First-principles data

non-crystalline GeAsSbSe (atomic ratio Ge:As:Sb:Se = 9:5:5:81) was studied in r²SCAN+rVV10 (remark: a learned potential made the glass; this method failed its lab check; its conductivities tend to be low), where its Allen-Feldman thermal conductivity (600 K) equals 0.134 W/(m K). Within r²SCAN+rVV10, non-crystalline Hf₁₄.₆Ta₉.₆Al₇.₃Sc₁.₇O₆₆.₈ (remark: a learned potential made the glass; this method failed its lab check; its conductivities tend to be low) is found to have a Allen-Feldman thermal conductivity (100 K) of 0.368 W/(m K), a Allen-Feldman thermal conductivity (150 K) of 0.520 W/(m K), a Allen-Feldman thermal conductivity (200 K) of 0.639 W/(m K), a Allen-Feldman thermal conductivity (250 K) of 0.727 W/(m K), a Allen-Feldman thermal conductivity (400 K) of 0.877 W/(m K) and a Allen-Feldman thermal conductivity (500 K) of 0.925 W/(m K). Within r²SCAN+rVV10, non-crystalline SiCN:H (47 at.% Si, 9 at.% C, 25 at.% N and 19 at.% H, 2.020 g/cm3) (remark: a learned potential made the glass; this method failed its lab check; its conductivities tend to be low) is found to have a Allen-Feldman thermal conductivity (100 K) of 0.303 W/(m K), a Allen-Feldman thermal conductivity (150 K) of 0.438 W/(m K), a Allen-Feldman thermal conductivity (200 K) of 0.532 W/(m K), a Allen-Feldman thermal conductivity (250 K) of 0.597 W/(m K), a Allen-Feldman thermal conductivity (400 K) of 0.704 W/(m K) and a Allen-Feldman thermal conductivity (500 K) of 0.739 W/(m K). non-crystalline GeTeSe (atomic ratio Ge:Te:Se = 33:45:22) was studied in r²SCAN+rVV10 (remark: a learned potential made the glass; this method failed its lab check; its conductivities tend to be low), where its Allen-Feldman thermal conductivity (600 K) equals 0.137 W/(m K).